First-principles data

According to r2SCAN meta-GGA, a (001)-oriented surface of open-framework Si (Si24) (top layer Si, then Si and Si) has an average surface stress (fxx + fyy)/2 (positive in tension) of -0.4 N/m.
At the r²SCAN+rVV10 with HSE06 band edges level, Fm-3m Au(111) on R-3c InF3(0001) (remark: this method failed a lab check: a barrier's change between two metals on one substrate) shows a Schottky barrier to the conduction band of 1.87 eV and a Schottky barrier to the valence band of 4.56 eV.
According to r²SCAN+rVV10, orthorhombic AsBa7S5 [Cmcm, No. 63] has an average volume per atom of 34.6 A^3/atom.
According to r²SCAN-L, tetragonal Ag2MnPbSe4 [I-42m, No. 121] has a density of states within about 0.2 eV of the Fermi energy of 0.489 states/eV per atom, a spin polarisation in the vicinity of the Fermi level of 30.63 % and a maximum local spin moment of 3.979 μB.